Computed values

formula  symmetry  system  theory  remark  result
Mg2Ni3B  R-3m  -  r2SCAN+rVV10  -  density of states within about 0.4 eV of the Fermi level 0.445 states/eV per atom
Y6SbAs2S3  C2/m  -  r2SCAN  -  band centre from the Fermi level (filled shells, As 4s) -11.41 eV; electrons per atom (filled shells, As 4p) 3.9; band centre from the Fermi level (filled shells, As 4p) -3.29 eV; electrons per atom (filled shells, S 3p) 4.7; band centre from the Fermi level (filled shells, S 3p) -5.30 eV
tin diselenide (SnSe2)  R-3m  conduction electrons  r2SCAN + SOC  The undoped crystal's own electrons and holes change the coefficient by 10 μV/K or more up to 10¹⁸ per cm³ at 600 K and up to 10¹⁹ at 900 K, and the second set's often at heavier doping and lower temperature too. Those values hang on the gap, and on giving electrons and holes the same relaxation time. r2SCAN usually makes a gap too narrow. HSE06 gives these bands a gap of 0.95 eV  highest power factor over relaxation time (300 K) 8.5 ×10¹⁰ W/(m K² s); highest power factor over relaxation time (600 K) 23 ×10¹⁰ W/(m K² s); highest power factor over relaxation time (900 K) 41 ×10¹⁰ W/(m K² s)
Ag5YSr2S6  C2/m  S-site vacancy (VS), 4i position, fractional coordinates 0.16, 0, 0.11  HSE06  -  transition level above valence band (+2/0) 0.63 eV; transition level below conduction band (+2/0) 1.66 eV; transition level above valence band (0/-1) 2.28 eV; transition level below conduction band (0/-1) 0.01 eV
Zn8Au6Mn  R-3  -  r2SCAN  -  net magnetic moment 0.0 μB per atom
Ag9Ba  C2/m  -  PBEsol  -  bulk modulus 73 GPa
D019 Co3W  -  -3% biaxial strain parallel to (10-10)  BEEF-vdW  -  density of states within about 0.2 eV of the Fermi level 0.637 states/eV per atom; spin polarisation near the Fermi level -25.91 %; largest spin moment on one atom 0.383 μB
BaTi2O5  Pnma  -  r2SCAN shifted to the HSE06 gap  -  refractive index at 589 nm (along a) 2.15; refractive index at 589 nm (along b) 2.05; refractive index at 589 nm (along c) 2.07
Ta4N5  I4/m  -  r2SCAN  -  shear modulus 182.4 GPa; Young's modulus 458 GPa
SnBaSi5N8  Pmn21  -  HSE06  -  volume 12 Å³ per atom
Cr2Rb2GeSe6  C2/m  -  r2SCAN+rVV10  -  nearest neighbours (Cr–Se) 2.54 Å; nearest neighbours (Ge–Se) 2.56 Å; nearest neighbours (Rb–Se) 3.37 Å
Ga3Fe2 (01-11) surface  P-3m1  -  r2SCAN  -  work function 4.5 eV
Al2Mg3O6  R3m  -  GW (G₀W₀@HSE06)  -  theoretical band gap 6.5 eV
BaSr3Cl8  I4/mmm  -  r2SCAN+rVV10  -  energy above hull 18 meV/atom; cohesive energy 4.49 eV/atom; density 3.26 g/cm³
Au2Y2GeSi  P-6m2  -  r2SCAN  -  absorption of a small sphere in water (400 to 700 nm) 20 μm²/μm³; absorption of a small sphere in water (700 to 1350 nm) 5.5 μm²/μm³
LaTeS  P4/nmm  -  r2SCAN+rVV10  -  wavelength (dip in reflectance) 460 nm; reflectance (dip in reflectance) 20 %